{"formula": "Cs2LiVO4", "sg": "Cmc21", "xc": "DFT (r2SCAN)", "density [g/cm³]": 4.26, "energy above competing phases [meV/atom]": -28, "cohesive energy [eV/atom]": 4.82}
{"formula": "WSe2 incorporating 20% MoSe2 and 10^19.5 niobium atoms per cm³, grown at 900 °C with anion share 0.75 under a hydrogen pressure of 10^−4 bar and subsequently heat-treated at 550 °C", "xc": "VASP (PBEsol with hybrid band edges)", "log10 of the holes per cm³": 18.62, "acceptor level [eV]": 0.141, "supersaturation [eV]": -0.649}
{"formula": "Na2LiAlF6", "sg": "P21/c", "xc": "DD-r2SCANH", "theoretical band gap [eV]": 14.36}
{"formula": "BaZn2Cl6", "sg": "P-31m", "xc": "r2SCAN+rVV10", "formation energy [eV per atom]": -1.90}
{"formula": "Sr(OH)2·2H2O", "sg": "No. 8", "xc": "DFT (r2SCAN)", "formation energy [eV per atom]": -1.44}
{"formula": "ScInAlN3", "sg": "Cm", "xc": "DFT-PBE", "electron effective mass [electron masses]": 0.24}
{"formula": "ScNbCo2Bi2", "sg": "I-42d", "xc": "r2SCAN+rVV10", "magnetic moment [μB per atom]": 0.00}
{"formula": "NiAs-type PtBi", "sg": "No. 194", "xc": "r2SCAN+rVV10, for the best-conducting or the mean polarisation", "energy of the lowest plasmon for the best-conducting or the mean polarisation [eV]": 13.36}
{"formula": "B2NP", "sg": "No. 115", "xc": "DFT-PBEsol", "elastic Debye temperature [K]": 1304}
{"formula": "Ti2VC3", "sg": "No. 139", "xc": "DFT-PBEsol", "lattice constant a [Å]": 2.997, "lattice constant c [Å]": 12.68, "density [g/cm³]": 5.330, "mean distance to the nearest neighbour [Å]": 2.088}
{"formula": "chalcopyrite AgFeSe2", "xc": "DFT (r2SCAN)", "volume [Å³ per atom]": 24.0}
{"formula": "ordered RuIn0.5Ga1.5", "sg": "No. 5", "xc": "DFT (r2SCAN)", "bulk modulus [GPa]": 161}